DFT-r2SCAN run on fluorite-type PtSn2 finished: formation energy = -0.44 eV per atom
DFT-PBEsol run on Na3Li3Sb2 in P-6m2, #187 finished: formation energy = -0.47 eV per atom